Calculated properties

Ni5Ru in Cmmm
functional: r²SCAN
free-carrier plasma energy without interband screening: 5.14 eV
lowest bare plasma energy over all polarisations: 4.84 eV
plasmonic figure of merit −ε′/ε″ at 633 nm: 0.47
solar absorptance at zero transmittance: 29 %
visible light transmittance of a 10 nm film: 15 %
hyperbolic bandwidth: 0.00 eV